r²SCAN predicts that the (110) surface of chromium tetraphosphide in C2/c (terminated by a half layer of P, with P beneath, from the bulk band edges) has a surface electron affinity (EA) of 5.1 eV. r²SCAN gives the (110) surface of europium aluminium borate in C2 (O-terminated, with O and Al beneath, from the bulk band edges) a surface electron affinity (EA) of 7.0 eV. HSE06 gives the (110) surface of Cu2HgSiTeS3 in Cm (terminated by a half layer of Hg, with S beneath, from the bulk band edges) a surface electron affinity (EA) of 4.3 eV. r²SCAN predicts that the (001) surface of Ba4SiCl4 in C2/m (slab thickness = 9.7 Å) has a surface electron affinity (EA) of 2.1 eV. r²SCAN+rVV10 predicts that the (001) surface of C20H26CoF8N4O10 in P-1 (terminated by F (out of CFH), with F (out of FH2), a half layer of H and C2O2 beneath, from the bulk band edges) has a surface electron affinity (EA) of 3.4 eV. PBEsol gives a (010) film of ordered Cd0.8Zn0.2S (~10 Å thick ({110} of the parent cubic lattice), outermost S replaced by Te) an electron affinity (EA) of 4.0 eV. HSE06 predicts that the (110) surface of Sr2MnTe2F2 in P-4m2 (MnF2-terminated, with Sr2Te2 beneath, from the bulk band edges) has a surface electron affinity (EA) of 4.1 eV. r²SCAN+rVV10 predicts that a sheet of InGaSSe (remark: doubtful) has an electron affinity (EA) of 4.3 eV. r²SCAN+D4 predicts that a sheet of MgCd2Cl6 in C2/m (2 layers) has a surface electron affinity (EA) of 3.6 eV. r²SCAN+U gives the (010) surface of Ca2CoTeO6 in P21/c (O-terminated, with O beneath, from the bulk band edges) a surface electron affinity (EA) of 4.0 eV. r²SCAN predicts that the (210) surface of Gd2GeO5 in Pnma (terminated by 3 O, with 2 O beneath, from the bulk band edges) has a surface electron affinity (EA) of 2.3 eV. r²SCAN+rVV10 gives the (001) surface of selenium monosulfide in P1 (terminated by a half layer of Se, with S, Se and Se beneath, from the bulk band edges) a surface electron affinity (EA) of 3.7 eV. r²SCAN gives the (010) surface of Ag2PdIrF8 in P-1 (Ag-terminated, with F beneath, from the bulk band edges) a surface electron affinity (EA) of 6.1 eV. r²SCAN+rVV10+SOC predicts that the (101) surface of scheelite lanthanum orthoniobate (slab thickness = 14.6 Å) has a surface electron affinity (EA) of 0.9 eV. r²SCAN gives the (110) surface of Ag2TiO3 in C2/c (ending in half a plane of Ag over O, from the bulk band edges) a surface electron affinity (EA) of 4.0 eV. r²SCAN gives the (110) surface of beta-copper(II) diphosphate in C2/m (O-terminated, with O and Cu beneath, from the bulk band edges) a surface electron affinity (EA) of 5.2 eV.